DFT results

When Au1 Ca2 P1 in R3m is calculated with r²SCAN+rVV10, the me* in the ab plane is 0.36 m₀ and the electron mass parallel to the c-axis is 1.5 m₀.
When CoCuGa2 in I-4m2 is calculated with HSE, the electronic density of states near the Fermi level (within about 0.2 eV) is 0.223 states/eV per atom and the average vF is 7.212 10⁵ m/s.
When Ba1 Cd3 Se4 in P63/mmc is calculated with r²SCAN (remark: doubtful), the hole eff. mass (directional harmonic avg.) is 0.537 m₀.
We ran r²SCAN on crystalline MoTaC2 on amorphous ZrO2 with 7 O/nm² between them (remark: a learned potential made the glass; this method failed its lab check) and found that its metal gate effective work function is 4.131 eV.
When Al1 Au2 Sr1 in Pnma is calculated with r²SCAN, the ε2^inter(0.5 eV) is 80, the ε2^inter(0.75 eV) is 55, the ε2^inter(1 eV) is 39, the ε2^inter(1.25 eV) is 31, the ε2^inter(1.5 eV) is 20 and the ε2^inter(2 eV) is 15.
We ran r²SCAN on Li2TlHgF8 in I-4m2 and found that its electron density-of-states effective mass is 22 m₀, its CB effective density of states at 300 K is 2.7e+21 per cm³, its energy separation to the next conduction band of the same spin is 3.03 eV, its effective mass of holes is 2.1 m₀, its effective hole mass for density of states calculations is 5.5 m₀ and its valence band effective density of states Nv at 300 K is 3.2e+20 per cm³.
When Al2 Ga1 N4 Sc1 in Pm (P = 8 GPa) is calculated with GGA-PBEsol, the volume per atom is 11.1 Å3/atom.
When Cl2 Ti1 in Pc is calculated with r²SCAN+U+rVV10, the volume per atom is 21.7 Å3/atom.